YbI2 in #62 by MGGAC (remark: 4f levels left out) -> harmonic mean of the directional hole effective masses 0.746 m_0
ordered Cs0.5Rb0.5CaSb in #99 by DFT (r2SCAN) (remark: doubtful) -> harmonic mean of the directional hole effective masses 2.766 m_0
ordered K0.5Na0.5NbO3 in #8 by DFT (LDA) (remark: doubtful) -> harmonic mean of the directional hole effective masses 1.452 m_0
Ca2ScNbO6 in #225 by DFT (LDA) (remark: doubtful) -> harmonic mean of the directional hole effective masses 1.266 m_0
MgHg2Te3 in #9 by WC -> harmonic mean of the directional hole effective masses 0.104 m_0
6H-SiC, +3.6% shear strain between [11-20] and [1-100] by DFT (r2SCAN) -> harmonic mean of the directional hole effective masses 0.636 m_0, ΔE vs. the undeformed cell 8.668 meV atom⁻¹, tangential stress 7.470 GPa [observed: SiC (6H, P63mc): hole mass = 1 m_e (p-type, Hall measurements)]
Rb2CdF2Br2 in #139 by WC (remark: doubtful) -> harmonic mean of the directional hole effective masses 2.139 m_0
ZnGaAlSO3 in #1 by DFT (PBEsol) (remark: doubtful) -> harmonic mean of the directional hole effective masses 1.726 m_0
Be2ZnHgS4 in P-42m by PBEsol+U -> harmonic mean of the directional hole effective masses 0.433 m_0
ordered Mg0.5Zn0.5SiO3 in #23 by TASK -> harmonic mean of the directional hole effective masses 2.434 m_0
SbNO in I212121, -3% uniaxial strain along [001] by MS2 -> harmonic mean of the directional hole effective masses 3.803 m_0
K4AuHCl2 in #10 by r2SCAN+D3(BJ)-ATM (remark: doubtful) -> harmonic mean of the directional hole effective masses 3.111 m_0
NaCu2VS4 in #111, +2.4% uniaxial strain along [110], other dimensions held by TM (remark: doubtful) -> harmonic mean of the directional hole effective masses 0.863 m_0
K3Ta2NbO9 in #164 by BLYP (remark: doubtful) -> harmonic mean of the directional hole effective masses 1.451 m_0
K3Bi3TeS2Se3 in #8 by DFT (r2SCAN) (remark: doubtful: two programs disagree under PBEsol) -> harmonic mean of the directional hole effective masses 1.174 m_0
CBrN in #107 by TASK (remark: doubtful) -> harmonic mean of the directional hole effective masses 1.644 m_0
BaCaBO3F in #174 by PBEsol+U -> harmonic mean of the directional hole effective masses 1.695 m_0
K3In2I5 in #12 by DFT (r2SCAN) -> harmonic mean of the directional hole effective masses 1.018 m_0
ordered MgSn0.75Ge0.25As2 in #1, +1% uniaxial strain along [001] by DFT (LDA) -> harmonic mean of the directional hole effective masses 0.144 m_0
Ba3P2O2S6 in #164 by DFT (r2SCAN) (remark: doubtful) -> harmonic mean of the directional hole effective masses 0.805 m_0
BaCuSi2P3 in #11 by AM05 (remark: doubtful: the gap is so narrow that the bands may be inverted) -> harmonic mean of the directional hole effective masses 0.619 m_0
BeZn3S2Se2 in Pm by DFT (r2SCAN) -> harmonic mean of the directional hole effective masses 0.416 m_0
Cd4ZnHgSe6 in #8 by hybrid DFT (HSE06) -> harmonic mean of the directional hole effective masses 0.247 m_0, mixing energy relative to Cd2HgSe3 and Cd2ZnSe3 in the P3m1 structure -1.066 meV atom⁻¹
GaAl3BP5 in #160, +0.5% biaxial strain in the (10-10) plane by DFT (PBEsol) -> harmonic mean of the directional hole effective masses 0.304 m_0, ΔE vs. the undeformed cell 0.543 meV atom⁻¹, average in-plane stress (tensile positive) 0.958 GPa